Computed values

cubic perovskite AgMgF3 was studied in PBE+D3(BJ), where its atomic volume equals 12.2 Å^3/atom.